[r2SCAN+U with spin–orbit coupling] PtNiBa2O6 (space group P-3m1, no. 164), n-type carriers (remark: The undoped crystal's own electrons and holes change the coefficient by 10 μV/K or more up to 10¹⁸ per cm³ at 900 K, and the second set's often at heavier doping and lower temperature too. Those values hang on the gap, and on giving electrons and holes the same relaxation time. HSE06 gives these bands a gap of 2.47 eV): 600 K Seebeck coefficient when doped to 1e+18 carriers per cubic centimeter = -752 μV K⁻¹, 600 K Seebeck coefficient when doped to 1e+19 carriers per cubic centimeter = -554 μV K⁻¹, 600 K Seebeck coefficient when doped to 1e+20 carriers per cubic centimeter = -356 μV K⁻¹, 600 K Seebeck coefficient when doped to 1e+21 carriers per cubic centimeter = -164 μV K⁻¹
[HSE06 with spin–orbit coupling] ZrHf7O16 (space group I-4m2, no. 119), p-type carriers: 600 K Seebeck coefficient when doped to 1e+18 carriers per cubic centimeter = 848 μV K⁻¹, 600 K Seebeck coefficient when doped to 1e+19 carriers per cubic centimeter = 650 μV K⁻¹, 600 K Seebeck coefficient when doped to 1e+20 carriers per cubic centimeter = 452 μV K⁻¹, 600 K Seebeck coefficient when doped to 1e+21 carriers per cubic centimeter = 259 μV K⁻¹
[r2SCAN with spin–orbit coupling] LaBi5O9 (space group Cm), electrons: 600 K Seebeck coefficient when doped to 1e+18 carriers per cubic centimeter = -639 μV K⁻¹, 600 K Seebeck coefficient when doped to 1e+19 carriers per cubic centimeter = -441 μV K⁻¹, 600 K Seebeck coefficient when doped to 1e+20 carriers per cubic centimeter = -245 μV K⁻¹, 600 K Seebeck coefficient when doped to 1e+21 carriers per cubic centimeter = -78 μV K⁻¹
[r2SCAN with spin–orbit coupling] CdI2-type platinum dioxide, n-type carriers: 600 K Seebeck coefficient when doped to 1e+18 carriers per cubic centimeter = -754 μV K⁻¹, 600 K Seebeck coefficient when doped to 1e+19 carriers per cubic centimeter = -556 μV K⁻¹, 600 K Seebeck coefficient when doped to 1e+20 carriers per cubic centimeter = -360 μV K⁻¹, 600 K Seebeck coefficient when doped to 1e+21 carriers per cubic centimeter = -179 μV K⁻¹
[r2SCAN with spin–orbit coupling] ζ-vanadium(V) oxide, n-type carriers: 600 K Seebeck coefficient when doped to 1e+18 carriers per cubic centimeter = -685 μV K⁻¹, 600 K Seebeck coefficient when doped to 1e+19 carriers per cubic centimeter = -487 μV K⁻¹, 600 K Seebeck coefficient when doped to 1e+20 carriers per cubic centimeter = -288 μV K⁻¹, 600 K Seebeck coefficient when doped to 1e+21 carriers per cubic centimeter = -87 μV K⁻¹
[HSE06 with spin–orbit coupling] VAg3SeS3 (space group R3m, no. 160), p-type carriers: 600 K Seebeck coefficient when doped to 1e+18 carriers per cubic centimeter = 668 μV K⁻¹, 600 K Seebeck coefficient when doped to 1e+19 carriers per cubic centimeter = 470 μV K⁻¹, 600 K Seebeck coefficient when doped to 1e+20 carriers per cubic centimeter = 279 μV K⁻¹, 600 K Seebeck coefficient when doped to 1e+21 carriers per cubic centimeter = 115 μV K⁻¹
[r2SCAN with spin–orbit coupling] AlMnSi (space group I4mm, no. 107), p-type carriers (remark: The undoped crystal's own electrons and holes change the coefficient by 10 μV/K or more up to 10¹⁸ per cm³ at 600 K and up to 10¹⁹ at 900 K, and the second set's often at heavier doping and lower temperature too. Those values, of which some even have their sign reversed, hang on the gap, and on giving electrons and holes the same relaxation time. HSE06 gives these bands a gap of 2.00 eV): 600 K Seebeck coefficient when doped to 1e+18 carriers per cubic centimeter = 675 μV K⁻¹, 600 K Seebeck coefficient when doped to 1e+19 carriers per cubic centimeter = 513 μV K⁻¹, 600 K Seebeck coefficient when doped to 1e+20 carriers per cubic centimeter = 316 μV K⁻¹, 600 K Seebeck coefficient when doped to 1e+21 carriers per cubic centimeter = 140 μV K⁻¹
[r2SCAN with spin–orbit coupling] Bi2Pt3Se2 (space group I213, no. 199), p-type carriers (remark: The undoped crystal's own electrons and holes change the coefficient by 10 μV/K or more up to 10²¹ per cm³ at 300 K, up to 10²¹ at 600 K and up to 10²¹ at 900 K, and the second set's often at heavier doping and lower temperature too. Those values, of which some even have their sign reversed, hang on the overlap, and on giving electrons and holes the same relaxation time. r2SCAN can close a real gap. HSE06 gives these bands no gap): 600 K Seebeck coefficient when doped to 1e+18 carriers per cubic centimeter = -11 μV K⁻¹, 600 K Seebeck coefficient when doped to 1e+19 carriers per cubic centimeter = -11 μV K⁻¹, 600 K Seebeck coefficient when doped to 1e+20 carriers per cubic centimeter = -11 μV K⁻¹, 600 K Seebeck coefficient when doped to 1e+21 carriers per cubic centimeter = -14 μV K⁻¹
[HSE06 with spin–orbit coupling] elpasolite ScNaCs2F6, n-type carriers (remark: The electrons are so heavy that they may hop rather than move in bands, which the calculation assumes): 600 K Seebeck coefficient when doped to 1e+18 carriers per cubic centimeter = -885 μV K⁻¹, 600 K Seebeck coefficient when doped to 1e+19 carriers per cubic centimeter = -686 μV K⁻¹, 600 K Seebeck coefficient when doped to 1e+20 carriers per cubic centimeter = -488 μV K⁻¹, 600 K Seebeck coefficient when doped to 1e+21 carriers per cubic centimeter = -289 μV K⁻¹
[r2SCAN with spin–orbit coupling] IrCuSiS4 (space group Imma, no. 74), n-type carriers: 600 K Seebeck coefficient when doped to 1e+18 carriers per cubic centimeter = -515 μV K⁻¹, 600 K Seebeck coefficient when doped to 1e+19 carriers per cubic centimeter = -322 μV K⁻¹, 600 K Seebeck coefficient when doped to 1e+20 carriers per cubic centimeter = -166 μV K⁻¹, 600 K Seebeck coefficient when doped to 1e+21 carriers per cubic centimeter = -100 μV K⁻¹
[r2SCAN with spin–orbit coupling] ZnMg3O4 (space group R-3m, no. 166), p-type carriers: 600 K Seebeck coefficient when doped to 1e+18 carriers per cubic centimeter = 781 μV K⁻¹, 600 K Seebeck coefficient when doped to 1e+19 carriers per cubic centimeter = 582 μV K⁻¹, 600 K Seebeck coefficient when doped to 1e+20 carriers per cubic centimeter = 385 μV K⁻¹, 600 K Seebeck coefficient when doped to 1e+21 carriers per cubic centimeter = 195 μV K⁻¹
[r2SCAN with spin–orbit coupling] NbSiSb (space group P4/nmm, no. 129), n-type carriers (remark: The undoped crystal's own electrons and holes change the coefficient by 10 μV/K or more up to 10²¹ per cm³ at 300 K, up to 10²¹ at 600 K and up to 10²¹ at 900 K, and the second set's often at heavier doping and lower temperature too. Those values hang on the overlap, and on giving electrons and holes the same relaxation time. HSE06 gives these bands no gap): 600 K Seebeck coefficient when doped to 1e+18 carriers per cubic centimeter = -9 μV K⁻¹, 600 K Seebeck coefficient when doped to 1e+19 carriers per cubic centimeter = -9 μV K⁻¹, 600 K Seebeck coefficient when doped to 1e+20 carriers per cubic centimeter = -10 μV K⁻¹, 600 K Seebeck coefficient when doped to 1e+21 carriers per cubic centimeter = -10 μV K⁻¹